Computed values

Q: What does DFT-r2SCAN give for orthorhombic SrMgAuGa2 in Imm2?
A: The elastic constant C11 is 106 GPa, the elastic constant C12 is 27.6 GPa, the elastic constant C13 is 44.6 GPa, the elastic constant C22 is 102 GPa, the elastic constant C23 is 49.4 GPa and the elastic constant C33 is 96.3 GPa.

Q: What does r²SCAN+rVV10 give for CuMnSb2Se5 in Cmc21?
A: The elastic constant C44 is 15.2 GPa, the elastic constant C55 is 20.7 GPa and the elastic constant C66 is 15.8 GPa.

Task: estimate the r²SCAN+rVV10 result for C8H8Br2F2 in P21/c.
Answer: elastic constant C44 9.7 GPa, elastic constant C55 8.7 GPa, elastic constant C66 9.1 GPa, elastic constant C15 0.4 GPa, elastic constant C25 -0.4 GPa and elastic constant C35 0.7 GPa

Q: What does DFT-r2SCAN give for LaCo2Sb2 in P4/nmm?
A: The elastic constant C11 is 176 GPa, the elastic constant C12 is 61.7 GPa, the elastic constant C13 is 79.8 GPa, the elastic constant C33 is 171 GPa, the elastic constant C44 is 50.6 GPa and the elastic constant C66 is 45.9 GPa.

Q: What does DFT-r2SCAN give for monoclinic K3Na2LiTeO6 in Cc?
A: The elastic constant C44 is 18.4 GPa, the elastic constant C55 is 53.6 GPa, the elastic constant C66 is 27.0 GPa, the elastic constant C15 is 6.1 GPa, the elastic constant C25 is 0.0 GPa and the elastic constant C35 is 1.4 GPa.

Q: What does r²SCAN+rVV10 give for rhombohedral BiInSe3 in R3m?
A: The elastic constant C11 is 78.5 GPa, the elastic constant C12 is 40.1 GPa, the elastic constant C13 is 18.5 GPa, the elastic constant C33 is 35.9 GPa, the elastic constant C44 is 10.5 GPa and the elastic constant C14 is 1.1 GPa.

Task: estimate the DFT-r2SCAN result for orthorhombic ordered W1.5Mo1.5B2 in Amm2.
Answer: elastic constant C44 200 GPa, elastic constant C55 215 GPa and elastic constant C66 213 GPa

Task: estimate the r²SCAN+rVV10 result for monoclinic MgIn5Te8 in C2.
Answer: elastic constant C11 25.5 GPa, elastic constant C12 21.9 GPa, elastic constant C22 34.8 GPa, elastic constant C23 19.4 GPa and elastic constant C33 30.9 GPa